Simulation summary

Bi$_2$Ti$_2$O$_7$ in C2/m, No. 12; DFT-r2SCAN; splitting of the top two valence bands 0.69 eV